Simulation summary

orthorhombic Ca6Co(CN2)2N3 (P2_12_12) was studied in r2SCAN and PBEsol+U, where its longitudinal piezoelectric e constant maximised over direction equals 0.33 C/m², its largest longitudinal piezoelectric charge coefficient equals 9.9 pC/N, its maximum shear piezoelectric coefficient d equals 44.9 pC/N, its hydrostatic d coefficient magnitude equals 0.0 pC/N, its max. longitudinal piezo voltage constant g equals 74.9 mV m/N and its highest thickness coupling coefficient k_t² equals 0.7 %.